cubic AlMgNi2 in #225 by PBEsol => volume of the conventional unit cell (16 atoms) 200.0 Å³
TaW2N3 in R32 by r²SCAN => cell volume V (hexagonal axes, Z = 3) 187.7 Å³
rhombohedral AgBr6LiSn2 in #146 by r2SCAN+rVV10 => unit cell volume (hexagonal axes) 900.3 Å³, number of formula units Z 3
triclinic Ba5La3Sb6 in #1 by r2SCAN+rVV10 => volume of the conventional unit cell (28 atoms) 1045 Å³, volume per atom 37.32 Å³
hexagonal La2O2S in #164 by PBE => cell volume V 99.55 Å³, number of formula units Z 1
monoclinic GaI4In2Li in #10 by PET-OMat-S (machine-learned potential) => unit cell volume (8 atoms) 301.4 Å³
orthorhombic BiClSe in #62 by MACE-MPA-0+D3(BJ) (machine-learned potential) => cell volume (Z = 4) 332.3 Å³
wurtzite AlN in #186 by PET-MAD-S 1.6 (machine-learned potential) => unit cell volume 41.63 Å³, number of formula units Z 2
tetragonal AlGa4In3Sr2 in #115 by r²SCAN => volume of the conventional unit cell (10 atoms) 240.9 Å³, volume per atom 24.09 Å³
MgIrAs2Se6 in P21 by r2SCAN+rVV10 => unit cell volume (40 atoms) 916.4 Å³
monoclinic Cd3Mg3S8Zn2 in #6 by PET-OMat-S (machine-learned potential) => unit cell volume 375.2 Å³, number of formula units Z 1
orthorhombic MoW6 in #69 by PET-OMat-S (machine-learned potential) => volume of the unit cell 451.3 Å³, number of atoms in the cell 28
monoclinic Na2S3SeSnZn in #8 by PET-OMAD-S (machine-learned potential) => unit cell volume 406.4 Å³, number of formula units Z 2
cubic NiSbV in #216 by r²SCAN => cell volume (12 atoms) 202.3 Å³
rhombohedral ordered Ta0.75Nb0.25Se2 in #160 by vdW-DF3-opt2 => volume of the unit cell (hexagonal axes) 787.7 Å³, number of atoms in the cell 36
tetragonal Ag5Rh in #123 by LDA => cell volume V 93.11 Å³, number of formula units Z 1, volume per atom 15.52 Å³
rhombohedral Be2CdHg2Te5 in #160 by r²SCAN => unit cell volume (hexagonal axes, 30 atoms) 903.8 Å³
monoclinic Cu2SSe3SiZn in #8 by r²SCAN => unit cell volume (Z = 2) 324.2 Å³, volume per atom 20.26 Å³
monoclinic Ac2Cs2NpSe6 in #12 by r2SCAN+rVV10 => unit-cell volume 863.9 Å³, number of formula units Z 2
hexagonal Ga3Sb3Zr10 in #189 by r2SCAN+rVV10 => unit-cell volume 339.0 Å³, number of formula units Z 1
orthorhombic Nb2O5 in #59 by r2SCAN+rVV10 => unit cell volume 194.9 Å³, number of atoms in the cell 14
triclinic Cs2Se10Sn4Sr in #1 by r2SCAN+rVV10 => unit cell volume 587.2 Å³, number of formula units Z 1
rhombohedral GaPdSrZn in #160 by PBEsol => unit cell volume (hexagonal axes) 266.8 Å³, number of atoms in the cell 12
monoclinic C3Si4Sn5 in #6 by PET-OMat-S (machine-learned potential) => unit-cell volume (12 atoms) 247.6 Å³